Formula; Space group; Functional; Intrinsic resistivity at 300 K [μΩ-cm]
ThIrSn; No. 189; DFT-r2SCAN; 44.7